1. ScInN2 [R3m]: PET-OMat-S+D3(BJ) (machine-learned potential) lowest optical-branch frequency at the BZ center (negative for an imaginary mode) 103.0 cm-1
2. AgCuSi [P63/mmc]: PBEsol lowest optical-branch frequency at the BZ center (negative for an imaginary mode) -46.59 cm-1
3. rock-salt titanium(IV) carbide [Fm-3m], +3.38% shear strain between [110] and [001]: MEAM (force field) lowest optical-branch frequency at the BZ center (negative for an imaginary mode) 683.0 cm-1
4. BN [P-6m2], +1% uniaxial strain along [11-20], other dimensions held: GFN1-xTB (tight binding) lowest optical-branch frequency at the BZ center (negative for an imaginary mode) 11.59 cm-1
5. HfZrN2 [P4/nmm]: SevenNet-0 (machine-learned potential) lowest optical-branch frequency at the BZ center (negative for an imaginary mode) 75.09 cm-1
6. B3 beryllium monosulfide, +1.5% uniaxial strain along [111]: PET-OMAD-S (machine-learned potential) lowest optical-branch frequency at the BZ center (negative for an imaginary mode) 557.8 cm-1
7. MoZrN2 [P63/mmc]: MACE-MPA-0 (machine-learned potential) lowest optical-branch frequency at the BZ center (negative for an imaginary mode) 95.12 cm-1
8. Ti2Pt2GeSi [P-4m2], +4.5% shear strain between [001] and [110]: PBEsol lowest optical-branch frequency at the BZ center (negative for an imaginary mode) 111.6 cm-1, directionally averaged lattice thermal conductivity κL at 300 K 23.96 W m⁻¹ K⁻¹, phonon thermal conductivity κph in the plane normal to c at 300 K 24.25 W m⁻¹ K⁻¹, c-axis phonon thermal conductivity κph at T = 300 K 23.36 W m⁻¹ K⁻¹, κl,avg (300 K, no isotope scattering) 24.60 W m⁻¹ K⁻¹
9. SnGe9 [Imm2]: PET-MAD-S 1.6 (machine-learned potential) lowest optical-branch frequency at the BZ center (negative for an imaginary mode) 54.65 cm-1
10. beryllium [P63/mmc], at 10 GPa: PBE+D3 lowest optical-branch frequency at the BZ center (negative for an imaginary mode) 508.3 cm-1
11. Cd3SeTe2 [Imm2]: PBEsol lowest optical-branch frequency at the BZ center (negative for an imaginary mode) 33.80 cm-1
12. D022 titanium trialuminide [I4/mmm], -0.75% biaxial strain in the (001) plane: LDA lowest optical-branch frequency at the BZ center (negative for an imaginary mode) 206.8 cm-1
13. Al2AsSb [P-4m2], -1% biaxial strain in the (001) plane: rSCAN lowest optical-branch frequency at the BZ center (negative for an imaginary mode) 85.45 cm-1
14. TaTiMo [P3m1]: PBEsol lowest optical-branch frequency at the BZ center (negative for an imaginary mode) 164.5 cm-1, 300 K lattice-scattering resistivity in the basal plane 31.61 uOhm cm, ρph(300 K) along c 19.79 uOhm cm, e-ph coupling constant 0.660, average distance an electron travels between collisions at 300 K 3.718 nm
15. ScZnSb [F-43m]: PET-OMat-S (machine-learned potential) lowest optical-branch frequency at the BZ center (negative for an imaginary mode) 105.8 cm-1
16. Na2MnNiO4 [I-4m2]: PET-OMat-S (machine-learned potential) lowest optical-branch frequency at the BZ center (negative for an imaginary mode) 90.27 cm-1
17. cristobalite-type boron orthophosphate [I-4], at 4.5 GPa: PBEsol lowest optical-branch frequency at the BZ center (negative for an imaginary mode) 250.5 cm-1, directionally averaged lattice thermal conductivity κL at 300 K 57.39 W m⁻¹ K⁻¹, phonon thermal conductivity κph in the plane normal to c at 300 K 58.19 W m⁻¹ K⁻¹, κl,avg (300 K, no isotope scattering) 57.70 W m⁻¹ K⁻¹
18. hexagonal diamond elemental silicon, +1.5% shear strain between [1-100] and [11-20]: PET-MAD-S 1.6 (machine-learned potential) lowest optical-branch frequency at the BZ center (negative for an imaginary mode) 119.2 cm-1, directionally averaged lattice thermal conductivity κL at 300 K 130.9 W m⁻¹ K⁻¹, phonon thermal conductivity κph in the plane normal to c at 300 K 131.9 W m⁻¹ K⁻¹, c-axis phonon thermal conductivity κph at T = 300 K 128.8 W m⁻¹ K⁻¹, κl,avg (300 K, no isotope scattering) 140.3 W m⁻¹ K⁻¹; vs observed: unstrained Si (Fd-3m): thermal conductivity 150 W/(m K) (bulk); unstrained Si (diamond cubic, Fd-3m): thermal conductivity 150 W/(m K) (300 K); unstrained Si (diamond, Fd-3m): thermal conductivity 1.5 W/(cm K)
19. AlB2-type scandium diboride, at 3 GPa: PBEsol lowest optical-branch frequency at the BZ center (negative for an imaginary mode) 435.2 cm-1, 300 K lattice-scattering resistivity in the basal plane 7.100 uOhm cm, ρph(300 K) along c 8.349 uOhm cm, e-ph coupling constant 0.299, average distance an electron travels between collisions at 300 K 14.37 nm; vs observed: ScB2 (P6/mmm) at ambient pressure: resistivity 55 μΩ cm, resistivity 55 μΩ cm (293 K, approximate, read from a figure)
20. TaTiMo2 [Fm-3m]: EAM (force field) lowest optical-branch frequency at the BZ center (negative for an imaginary mode) 151.0 cm-1
21. Sn5C4Ge [R3m]: PET-MAD-S 1.6 (machine-learned potential) (remark: doubtful: it relaxed to a cell whose proportions differ from the given one's by over 8%) lowest optical-branch frequency at the BZ center (negative for an imaginary mode) 40.46 cm-1
22. Ti2RhCu [P4mm]: PBEsol lowest optical-branch frequency at the BZ center (negative for an imaginary mode) 155.2 cm-1
23. fluorite-type cobalt disilicide, +1.5% uniaxial strain along [001]: GFN1-xTB (tight binding) lowest optical-branch frequency at the BZ center (negative for an imaginary mode) 287.9 cm-1
24. NbRuRhAl [P4mm]: PBEsol lowest optical-branch frequency at the BZ center (negative for an imaginary mode) 134.4 cm-1